wurtzite AlN (P6$_3$mc), defect pair of a Zn-for-Al substitution and a Hf-for-Al substitution (ZnAl–HfAl)
functional: r2SCAN meta-GGA
E(d = 4.37 Å) − E(nearest pair) for q = 0 (lowest found): 0.23 eV

monoclinic ZrO2 (P21/c), Nb on Zr's site next to Sc on Zr's site
functional: r2SCAN meta-GGA
E(d = 4.56 Å) − E(nearest pair) for q = 0 (lowest found): 0.12 eV